{"formula": "Mg4NiRh6Bi6", "sg": "Im-3m", "xc": "r2SCAN+rVV10", "theoretical band gap [eV]": 0.00}
{"formula": "RbCoO2", "sg": "No. 194", "xc": "AM05", "theoretical band gap [eV]": 0.65}
{"formula": "RbLiMg2Cl6", "sg": "No. 15", "xc": "DFT-HSE06", "theoretical band gap [eV]": 6.29}
{"formula": "Mg4CdZnS6", "sg": "No. 10", "case": "external pressure of 4 GPa", "xc": "DD-RSH-CAM", "theoretical band gap [eV]": 3.05}